When B24C3O2 [Cm] is calculated with the RPA on formation and cohesion (on r2SCAN's orbitals), the E_f (RPA) is -0.43 eV per atom and the atomisation energy per atom within the random phase approximation (RPA) is 5.96 eV per atom.